Calculated properties

When a neutral Te-on-W antisite in Ti2WMoTe8 (P-6m2) (48-atom cell, from the pure elements) is calculated with r2SCAN+rVV10, the E<sub>form</sub> is 2.62 eV.
When a neutral Kr interstitial in TlSnCl3 (P-1) (30-atom cell, from the pure elements) is calculated with rVV10, the E<sub>form</sub> is 1.08 eV.